crystal & space group & theory & result \\
\hline
Co2AgAl3 & P4/mmm, tetragonal & r²SCAN+rVV10 & unit cell volume 76.85 Å³; number of atoms in the cell 6 \\
Mg3YTe4 & Cmmm, orthorhombic & PET-MAD-S 1.6 (machine-learned potential) & unit cell volume 443.3 Å³; number of atoms in the cell 16; volume per atom 27.71 Å³ \\
Ag15In4Sb & P4/mmm, tetragonal & r2SCAN meta-GGA & unit cell volume (Z = 1) 371.0 Å³; volume per atom 18.55 Å³ \\
Li4GeS4 & Pnma & LAK & unit cell volume (Z = 4) 685.1 Å³ \\
MgCu2SiS3Se & Cm, monoclinic & HISS+SOC & unit cell volume 312.4 Å³; number of formula units Z 2; volume per atom 19.52 Å³ \\
Rb2BeO2 & I4/mmm, tetragonal & r2SCAN meta-GGA & unit cell volume (Z = 2) 208.6 Å³ \\
CsRbHCl & R3m & r²SCAN+rVV10 & unit cell volume (hexagonal axes) 402.5 Å³; number of atoms in the cell 12; volume per atom 33.54 Å³ \\
Sc2InS & R-3m, rhombohedral & r²SCAN+rVV10 & unit cell volume (hexagonal axes, 12 atoms) 247.9 Å³; volume per atom 20.66 Å³ \\
CuAl3 & Pm-3m & DFT (PBE) & unit cell volume 60.72 Å³; number of formula units Z 1 \\
CoMn2S3 & I-42d & r²SCAN+rVV10 & unit cell volume 949.4 Å³; number of formula units Z 8 \\
Pt2Au2ZrO5 & Pmn21, orthorhombic & r2SCAN meta-GGA & unit cell volume (Z = 4) 529.6 Å³; volume per atom 13.24 Å³ \\
NiPt3Si2 & P-4m2 & r2SCAN meta-GGA & unit cell volume 82.74 Å³; number of formula units Z 1 \\
MgS & P63mc, hexagonal & PBE+D3(BJ) & unit cell volume 355.4 Å³; number of atoms in the cell 16 \\
Cd3Pb2Se5 & Imm2, orthorhombic & HSE06 hybrid DFT & unit cell volume 655.8 Å³; number of atoms in the cell 20; volume per atom 32.79 Å³ \\
MnSnNi10 & C2/m, monoclinic & MACE-MPA-0 (machine-learned potential) & unit cell volume (Z = 2) 282.9 Å³ \\
C3Si2 & R3m & DFT (PBE) & unit cell volume (hexagonal axes, Z = 6) 295.1 Å³ \\
Ag3Sb & P-6m2 & DFT (PBEsol) & unit cell volume 76.84 Å³; number of atoms in the cell 4 \\
Ir6SnGe & I-42m, tetragonal & DFT (PBEsol) & unit cell volume 236.6 Å³; number of formula units Z 2 \\
CaNbB4 & P6/mmm, hexagonal & r²SCAN+rVV10 & unit cell volume (Z = 1) 62.40 Å³ \\
Sn5Mg2Se3Te4 & Imm2, orthorhombic & DFT (PBEsol) & unit cell volume 775.4 Å³; number of atoms in the cell 28; volume per atom 27.69 Å³ \\
inverse spinel Mg2SnO4 & Imma, orthorhombic & r2SCAN meta-GGA & unit cell volume 323.1 Å³; number of atoms in the cell 28 \\
ordered GaP0.5As0.5 & P3m1, trigonal & DFT (PBEsol) & unit cell volume 85.29 Å³; number of atoms in the cell 4 \\
wurtzite AlAs & - & PW91 & unit cell volume 93.98 Å³; number of atoms in the cell 4 \\
ordered Sr2.5Ca0.5Ag2In & C2/m, monoclinic & DFT-LDA & unit cell volume (24 atoms) 651.5 Å³; volume per atom 27.14 Å³ \\